compound	space group	method	result
ordered SnSe$_{0.5}$Te$_{0.5}$	#59	r2SCAN	cell volume (8 atoms) 238.0 Å³; volume per atom 29.76 Å³
PrNiGe	#62	PBE	cell volume 236.2 Å³; number of formula units Z 4
RbGdP$_4$O$_{12}$	#14	r2SCAN	cell volume 981.4 Å³; number of atoms in the cell 72
Cu	R-3m	PBEsol	cell volume (hexagonal axes) 102.2 Å³; number of atoms in the cell 9
TiNbSi$_4$	#2	r2SCAN	cell volume (12 atoms) 175.0 Å³; volume per atom 14.58 Å³
BaCaRh$_4$In$_2$	#10	PBEsol	cell volume 189.3 Å³; number of formula units Z 1; volume per atom 23.66 Å³
NaAsSe$_2$	#61	LDA	cell volume 1524 Å³; number of atoms in the cell 64; volume per atom 23.82 Å³
CuPtNiGa	#216	SevenNet-l3i5 (machine-learned potential)	cell volume (Z = 4) 212.1 Å³; volume per atom 13.26 Å³
SiGe$_7$	#121	MACE-MPA-0 (machine-learned potential)	cell volume 366.4 Å³; number of formula units Z 2
GaB$_7$N$_4$P$_4$	#25	PET-OMAD-S+D3(BJ) (machine-learned potential)	cell volume 189.6 Å³; number of atoms in the cell 16
HfV$_2$Ga$_4$	#139	HSE06	cell volume 211.6 Å³; number of atoms in the cell 14; volume per atom 15.12 Å³
Sn2S3Se	Pm	vdW-DF-cx	cell volume 143.7 Å³; number of formula units Z 1; volume per atom 23.95 Å³